Calculated properties

- InGa2Al3N6 (P1, No. 1): DFT (PBEsol) (remark: doubtful: it relaxed to a cell whose proportions differ from the given one's by over 8%) cell volume V (12 atoms) 138.2 Å³
- MgBeSi2P4 (I-4): LAK unit-cell volume 303.5 Å³, number of atoms in the cell 16, volume per atom 18.97 Å³